Calculated properties

BiS (space group Fm-3m) was studied in PET-OMAD-S (machine-learned potential), where its cell volume V equals 201.1 Å³, its number of atoms in the cell equals 8 and its volume per atom equals 25.14 Å³.

BaCoO2 (space group P3121) was studied in r2SCAN+U+rVV10, where its unit cell volume equals 199.3 Å³ and its number of atoms in the cell equals 12.

monoclinic Cd2Al3GaS8 (space group C2) was studied in r2SCAN meta-GGA, where its cell volume equals 635.8 Å³ and its number of atoms in the cell equals 28.

tetragonal Hf2ZrRh3 (space group P4/mmm) was studied in r2SCAN meta-GGA, where its volume of the conventional unit cell (Z = 1) equals 104.6 Å³.

Within r2SCAN+U, tetragonal K2CoPtF6 (space group P4/m) is found to have a unit cell volume of 147.1 Å³, a number of formula units Z of 1 and a volume per atom of 14.71 Å³.

Within r2SCAN meta-GGA, double perovskite Ba2YSbO6 is found to have a unit cell volume (40 atoms) of 600.0 Å³ and a volume per atom of 15.00 Å³.

Within PET-OMat-S (machine-learned potential), orthorhombic Au2GeS3 (space group Imm2) is found to have a unit cell volume of 271.5 Å³ and a number of atoms in the cell of 12.

Within r2SCAN+D3(BJ)-ATM, cubic KAg3SnSe4 (space group P-43m) is found to have a unit-cell volume (Z = 1) of 282.9 Å³.